Simulation summary

According to phonons at Γ and the response to a field (r2SCAN+rVV10), KNaSn2Sb2 (space group P3m1) (temperature: 300, bands: hse06, carriers: electrons, doping: 19) has an AMSET input static dielectric constant ε0 of 13.9 and an effective polar phonon energy of 17 meV. According to r2SCAN, MgZn5Ga8 (space group I-4) has an average QTAIM atomic volume of Mg of 7.2 Å^3, an average QTAIM atomic volume of Zn of 15.9 Å^3 and an average QTAIM atomic volume of Ga of 19.8 Å^3. At the HISS level, the (11-20) surface of RaGaAs (space group P3m1) (slab thickness = 10.9 Å) shows a calculated Eg (direct) of 0.838 eV. At the PBEsol level, Na5NCl2 (space group R-3m) (remark: without LO-TO splitting) shows a highest phonon wavenumber at q = 0 (without LO–TO splitting) of 400 1/cm. According to r2SCAN, CaCu2Au4 (space group I4/mmm) has a Ca-3d N(EF) per eV per Ca atom of 0.26, a Cu-3d N(EF) per eV per Cu atom of 0.18 and an Au-5d N(EF) per eV per Au atom of 0.068. According to r2SCAN+U, K2MnGeF6 (space group R-3) has a V/N of 16 A^3/atom. At the r2SCAN level, Zr2NiIr (space group Pmn21) shows an average imaginary part of the interband relative permittivity (800–2500 nm) of 40. At the PBEsol level, Nb4Al (space group Fmmm) (under uniaxial strain of -0.75% in the [001] direction) shows a V/N of 17 A^3/atom. At the r2SCAN level, Nb4AlSnC2 (space group P-6m2) shows a formation energy of -0.6 eV per atom. According to r2SCAN, AgZn3 (space group P-6m2) has an electronic DOS at the Fermi energy of 0.23 per eV per atom. At the GW (G0W0 from r2SCAN) level, Ca6SnO8 (space group Fm-3m) shows a calculated minimum vertical gap between the valence and conduction bands of 5.69 eV, a spectral weight of the quasiparticle peak at the VBM of 0.78, a Z_CBM of 0.85, a calculated Eg^SOC of 5.68 eV and a calculated SOC-corrected minimum direct gap of 5.68 eV. According to r2SCAN, La2Ir4CuSi3 (space group P-4m2) has a principal component of the electric field gradient at the lanthanum site of -4.20 ×10²¹ V/m², an asymmetry parameter of the electric field gradient at La of 0.80, an absolute value of eQV_zz/h at the lanthanum nucleus of 20.9 MHz, a highest La NQR frequency of 4.17 MHz, a principal component of the electric field gradient at the copper site of -1.06 ×10²¹ V/m² and an asymmetry parameter of the electric field gradient at Cu of 0.00. According to HSE06, Pt3Rh (space group Pm-3m) (under an applied pressure of 6 GPa) has a calculated band gap of 0.0 eV. At the HSE06 level, Cd(VO)2(PO4)2 (space group P21/c) shows a calculated minimum vertical gap between the valence and conduction bands of 3.55 eV. According to r2SCAN+U, Gd5V2O12 (space group C2) (at 300 K) has a wavenumber below which vibrational modes carry 50% of the heat current of 57 1/cm and a wavenumber below which vibrational modes carry 90% of the heat current of 134 1/cm. According to r2SCAN with HSE06 band edges, MgP4 (space group P21/c) has a p-type pinning energy E_pin(p) − E_VBM of -0.65 eV and a depth of the n-type pinning level below EC of -0.81 eV. According to r2SCAN, InTi5Se2S6 (space group C2/m) has a principal component of the electric field gradient at the indium site of 4.50 ×10²¹ V/m², an asymmetry parameter of the electric field gradient at In of 0.25, an absolute value of eQV_zz/h at the indium nucleus of 84.1 MHz, a highest In NQR frequency of 13.9 MHz, a principal component of the electric field gradient at the selenium site of 1.39 ×10²¹ V/m² and an asymmetry parameter of the electric field gradient at Se of 0.88. At the HSE06 + SOC level, holes in the valence band of AgZn3InS5 (space group P1) shows a maximum PF/τ at 300 K of 7.2 ×10¹⁰ W/(m K² s), a maximum PF/τ at 600 K of 19 ×10¹⁰ W/(m K² s) and a maximum PF/τ at 900 K of 27 ×10¹⁰ W/(m K² s). At the r2SCAN level, SrY3 (space group P-6m2) shows a Re εr at 633 nm wavelength of -1.5 and an imaginary part of the dielectric function at 633 nm of 19. At the r2SCAN+rVV10 level, TcSbO2F8 (space group P21/c) shows an electron occupation of the 4d subshell per technetium atom of 4.1, a band center ε_4d − E_VBM of occupied Tc states of -4.35 eV, an electron occupation of the 5s subshell per antimony atom of 0.6, a band center ε_5s − E_VBM of occupied Sb states of -7.00 eV, an electron occupation of the 5p subshell per antimony atom of 0.8 and a band center ε_5p − E_VBM of occupied Sb states of -3.57 eV. At the r2SCAN+U and HSE06 level, LaMo3(BO3)4 (space group R32) shows a C11 of 301 GPa, a C12 of 157 GPa, a C13 of 128 GPa, a C33 of 167 GPa, a C44 of 48.7 GPa and a C14 of 42.2 GPa. According to HSE06, the (310) surface of Pb4ZrTi3O12 (space group I4mm) (terminated by a half-occupied layer of O, with Pb2Ti2O2 beneath, from the bulk band edges) has a conduction band minimum below the vacuum level of 3.2 eV. At the HSE06 level, LiCuPa2S5 (space group Cmc21) shows a largest magnitude of the magnetisation integrated over one Pa-centred atomic sphere of 0.83 Bohr magnetons. According to r2SCAN+U and HSE06, CrV2MoO6 (space group R3) has a static relative permittivity of 14.